Simulation summary

## Hf₂ON₂ in P1, vacant nitrogen site (VN), 1a (0.74, 0.49, 0.95)
DD-RSH-CAM results
ε(+2/+3) − Ev: 1.82 eV
Ec − ε(+2/+3): 1.72 eV
ε(+1/+2) − Ev: 2.21 eV
Ec − ε(+1/+2): 1.33 eV
ε(0/+1) − Ev: 3.26 eV
Ec − ε(0/+1): 0.27 eV

## HgMg₃Se₃Te in P3m1
hybrid DFT (HSE06) results
calculated direct gap Eg,dir: 1.300 eV
hole effective mass (harmonic mean over directions): 0.290 mₑ